First-principles data

When WGe2 in I4/mmm, #139 is calculated with LDA, the unit cell volume (Z = 2) is 88.66 Å³.
We ran r2SCAN-L on ZrGe in Fm-3m, #225 and found that its unit cell volume (8 atoms) is 164.4 Å³ and its volume per atom is 20.55 Å³.
We ran r2SCAN+rVV10 on CuNbOCl4 in P1 and found that its volume of the conventional unit cell (Z = 1) is 148.8 Å³.
When Ti in Im-3m, #229 is calculated with SCAN, the unit cell volume is 34.09 Å³ and the number of atoms in the cell is 2.
We ran r2SCAN on Sc2NiSi2 in C2/m and found that its unit cell volume is 322.0 Å³, its number of formula units Z is 4 and its volume per atom is 16.10 Å³.
When Zn2Pb3Te5 in R3m, #160 is calculated with r2SCAN+rVV10, the unit cell volume (hexagonal axes, Z = 3) is 978.5 Å³.
We ran PBE on B2NP in Pmc21, #26 and found that its unit cell volume (8 atoms) is 69.84 Å³.
When Si2ON2 in Cmc21, #36 is calculated with r2SCAN+rVV10, the cell volume V is 235.4 Å³, the number of formula units Z is 4 and the volume per atom is 11.77 Å³.
We ran r2SCAN+rVV10 on GaSnTaO6 in P21/c and found that its cell volume V is 790.6 Å³ and its number of formula units Z is 8.
We ran PET-MAD-S 1.6+D3(BJ) (machine-learned potential) on ScCsRb2F6 in I4/m, #87 and found that its unit cell volume is 400.2 Å³ and its number of formula units Z is 2.
When Be2Cs2BrCl5 in Cm, #8 is calculated with PBEsol, the unit cell volume (20 atoms) is 573.7 Å³.
We ran PET-OMAD-S+D3(BJ) (machine-learned potential) on SnCd2Cu4SiS2Se6 in Cm, #8 and found that its unit-cell volume is 682.0 Å³ and its number of formula units Z is 2.
When ZnScAlSSe3 in P1 is calculated with r2SCAN, the cell volume (7 atoms) is 179.3 Å³.
When Pt2Ni2GeSi3 in Pm is calculated with PET-OMat-S (machine-learned potential), the unit-cell volume is 112.9 Å³ and the number of atoms in the cell is 8.
When SnGeS3 in Pnma, #62 is calculated with rev-vdW-DF2, the cell volume V (Z = 4) is 457.2 Å³.
We ran r2SCAN on Gd3NSe3 in Pnma and found that its unit cell volume (Z = 4) is 669.5 Å³ and its volume per atom is 23.91 Å³.
We ran PBEsol on VTaSr3O8 in R3m, #160 and found that its cell volume V (hexagonal axes) is 572.6 Å³, its number of atoms in the cell is 39 and its volume per atom is 14.68 Å³.
We ran HSE12s on PbSe2 in I4/mcm, #140 and found that its cell volume V (Z = 4) is 324.3 Å³.
When RhBaO2 in Cmcm, #63 is calculated with r2SCAN, the unit-cell volume (Z = 4) is 270.6 Å³.
We ran r2SCAN+SOC on W2GeSi3 in Cm, #8 and found that its unit cell volume is 165.7 Å³ and its number of formula units Z is 2.
When AgBiP2Se6 in R-3 is calculated with HSE06, the volume of the unit cell (hexagonal axes, 60 atoms) is 1718 Å³ and the volume per atom is 28.64 Å³.
When Co3CuAl4 in P3m1 is calculated with rVV10, the conventional cell volume is 105.7 Å³ and the number of atoms in the cell is 8.
We ran HISS on KGaGeSe2S2 in C2 and found that its conventional cell volume is 388.0 Å³ and its number of formula units Z is 2.
When WNbTaSe6 in Cm, #8 is calculated with PBE+D3(BJ), the unit cell volume (18 atoms) is 370.2 Å³.